Compound	Space group	Functional	Result
Bi2TeO6	Cmce	r2SCAN	volume 13.4 Å³/atom
NaZnAs	Pnma	r2SCAN+rVV10	electron effective mass 0.08 m_e